MACE-MPA-0 (machine-learned potential) gives Pb3Zn2S3Te2 (#160) a cell volume V (hexagonal axes, 30 atoms) of 803.2 Å³.

r2SCAN meta-GGA predicts that LiDyP4O12 (C2/c) has a volume of the conventional unit cell (72 atoms) of 880.6 Å³ and a volume per atom of 12.23 Å³.